| formula | space group | system | method | result |
|---|---|---|---|---|
| La5AuGa4 | P4/mmm | - | DFT (r2SCAN) | interband ε2 (3 eV) 9.3; interband ε2 (5 eV) 6.9 |
| PtLa2Si | Amm2 | - | DFT (r2SCAN) | elastic constant (C44) 20.4 GPa; elastic constant (C55) 29.5 GPa; elastic constant (C66) 32.4 GPa |
| AlMoNbW | P4mm | - | optB88-vdW | density of states within about 0.2 eV of the Fermi level 0.898 states/eV per atom |
| Ag4SeF | P21/m | - | DFT (r2SCAN) | states at the Fermi level 0.25 per eV per atom |
| AgNaGeBr4 | Imma | - | r2SCAN+rVV10 | volume 28.9 Å³ per atom |
| ScYO3 | P6_3cm | - | DFT (r2SCAN) | mean on site force constant (Y) 227 N/m; mean on site force constant (Sc) 285 N/m; mean on site force constant (O) 179 N/m |
| BiSr4SbN | Cmcm | - | r2SCAN+rVV10 | volume 31.4 Å³ per atom |
| rutile SnO2 | P4_2/mnm | - | DFT (PBEsol) | highest zone-centre vibration of the computed cell 733.1 cm⁻¹ |
| Hf2Sc3MgN6 | C2/m | - | DFT (r2SCAN) | resistivity times mean free path along worst axis 33.7 ×10⁻¹⁶ Ω m² |
| YTe3 | Cmcm | - | r2SCAN+D4 | bulk modulus 43 GPa |
| Be2Pd3Ti | P4/mmm | - | DFT (r2SCAN) | field gradient Vzz (Ti) -0.57 ×10²¹ V/m²; field gradient's asymmetry (Ti) 0.00; quadrupole coupling size (Ti) 3.42 MHz; highest NQR line (Ti) 0.734 MHz; field gradient Vzz (Be) -0.01 ×10²¹ V/m² |
| BiLuO2 | R-3m | (11-20) surface, 5.1 Å film | hybrid DFT (HSE06) | surface ionization energy 3.18 eV |